DFT results

r2SCAN+rVV10 run on TaTcS4 (Pm) finished: electron affinity of an isolated layer = 5.06 eV, out-of-plane distance between a layer's outermost nuclei = 3.15 Å, strain ε of the layer when freed from the bulk = 0.0 %, bulk layer spacing d = 6.18 Å, shortest interlayer contact distance d_min = 3.56 Å